Simulation summary

Formula & Space group & Method & Remark & Result \\
\hline
LuCuF2Cl2 & P4mm & PBE+D3(BJ) & - & volume of the conventional unit cell (6 atoms) 104.6 Å³ \\
AcCuOTe & P4/nmm & r2SCAN+D4 & - & volume of the conventional unit cell (8 atoms) 172.4 Å³ \\
InFeTa2O8 & Cm & PBEsol & - & volume of the conventional unit cell (Z = 2) 325.6 Å³ \\
ScYSi2O7 & C2 & MACE-MPA-0 (machine-learned potential) & - & volume of the conventional unit cell (22 atoms) 275.8 Å³ \\
ordered Sc0.8Ga0.2N & R-3m & MACE-MPA-0 (machine-learned potential) & - & volume of the conventional unit cell (hexagonal axes) 333.1 Å³; number of atoms in the cell 30 \\
Ag8TeSe2 & Cm & r2SCAN & - & volume of the conventional unit cell 461.3 Å³; number of atoms in the cell 22; volume per atom 20.97 Å³ \\
GaP & R-3m & PBE+D4 & - & volume of the conventional unit cell (hexagonal axes) 242.6 Å³; number of formula units Z 6 \\
Ba2ZrTiO6 & P4mm & r2SCAN & doubtful & volume of the conventional unit cell 138.5 Å³; number of formula units Z 1 \\